Calculated properties

Ag8GeS6 (Pna21), sulfur-on-germanium antisite (S_Ge) / r2SCAN with HSE06 band edges (remark: further charges may be stable) / transition level above valence band (+2/+1): 0.37 eV / transition level below conduction band (+2/+1): 1.17 eV / transition level above valence band (+1/0): 0.60 eV / transition level below conduction band (+1/0): 0.93 eV
LaBiOS2 (P4/nmm), O vacancy / r2SCAN+rVV10 with HSE06 band edges (remark: further charges may be stable; The perfect crystal gains by a distortion that a defect or a carrier set off in another calculation, so it is probably unstable at 0 K, and these numbers are for the undistorted form) / transition level above valence band (+2/+1): 1.24 eV / transition level below conduction band (+2/+1): 0.00 eV / transition level above valence band (+1/0): 1.24 eV / transition level below conduction band (+1/0): 0.00 eV
PtI3 (C2/c), vacancy on the iodine sublattice (V_I), on the 8f position with (x, y, z) = (0.13, 0.43, 0.14) / r2SCAN+rVV10 with HSE06 band edges / transition level above valence band (+1/0): 0.20 eV / transition level below conduction band (+1/0): 0.81 eV / transition level above valence band (0/-1): 0.81 eV / transition level below conduction band (0/-1): 0.20 eV
LiAlSi2O6 (C2/c), magnesium on the aluminum site (Mg_Al) / DFT-HSE06 (remark: further charges may be stable) / transition level above valence band (0/-1): 0.92 eV / transition level below conduction band (0/-1): 6.62 eV
MoTe2 (P-6m2), rhenium on the molybdenum site (Re_Mo), 2h position, fractional coordinates 1/3, 2/3, 0.32 / r2SCAN+rVV10 with HSE06 band edges / transition level above valence band (+1/0): 0.83 eV / transition level below conduction band (+1/0): 0.44 eV / transition level above valence band (0/-1): 1.23 eV / transition level below conduction band (0/-1): 0.05 eV
AgNb3O8 (Ibam), tungsten on the niobium site (W_Nb), on the 8j site with fractional coordinates 0.24, 0.23, 0 / DFT-HSE06 / transition level above valence band (+1/0): 2.51 eV / transition level below conduction band (+1/0): 0.53 eV
Al25Hf12.5O62.5 glass, germanium on the aluminum site (Ge_Al), mean across sites / DFT-r2SCAN (remark: the same calculation in HSE06 failed its lab check; a learned potential made the glass) / transition level above valence band (+1/0): 3.25 eV / transition level above valence band (0/-1): 2.39 eV / transition level above valence band (+1/-1): 2.82 eV
cubic Sc2O3, magnesium–vacancy complex (Mg_Sc–V_Sc) / DFT-HSE06 (remark: Mg_Sc–v_Sc(+1) can rearrange into a lower defect; the host may rearrange around Mg_Sc–v_Sc(+1)) / transition level above valence band (+1/0): 0.84 eV / transition level below conduction band (+1/0): 4.85 eV
ordered Sb2Se0.75S2.25 (P-1), tellurium on the antimony site (Te_Sb), 2i position, fractional coordinates 0.05, 0.47, 0.35 / r2SCAN+rVV10 with HSE06 band edges / transition level above valence band (+1/-1): 0.95 eV / transition level below conduction band (+1/-1): 0.73 eV
C4H2Cl2N4O2 (C2/c), sulfur on the oxygen site (S_O), on the 8f position with (x, y, z) = (0.02, 0.16, 0.08) / DD-RSH-CAM / transition level above valence band (+1/0): 0.88 eV / transition level below conduction band (+1/0): 4.36 eV
ZnAl2Te4 (I-4), lithium on the zinc site (Li_Zn) / DFT-HSE06 / transition level above valence band (0/-1): 0.09 eV / transition level below conduction band (0/-1): 2.35 eV
Te2SO7 (Pmn21), vanadium on the tellurium site / DFT-HSE06 / transition level above valence band (+1/0): 1.45 eV / transition level below conduction band (+1/0): 3.50 eV / transition level above valence band (0/-1): 2.09 eV / transition level below conduction band (0/-1): 2.86 eV
C9H5CrNO4 (P21/c), N vacancy / DFT-HSE06 / transition level above valence band (0/-1): 1.88 eV / transition level below conduction band (0/-1): 0.82 eV
PbTiO3 (C2/c), thallium on the lead site (Tl_Pb) / DFT-HSE06 / transition level above valence band (+1/-1): 1.00 eV / transition level below conduction band (+1/-1): 2.86 eV
ZnMoTeO6 (P21212), aluminum on the zinc site (Al_Zn) / r2SCAN+rVV10 with HSE06 band edges (remark: further charges may be stable) / transition level above valence band (+1/0): 3.20 eV / transition level below conduction band (+1/0): 0.93 eV
polar orthorhombic HfO2 (Pca21), silicon–zirconium complex (Si_Hf–Zr_Hf) / DFT-r2SCAN / transition level above valence band (+1/0): 0.29 eV / transition level above valence band (0/-1): 4.10 eV / transition level above valence band (-1/-2): 4.35 eV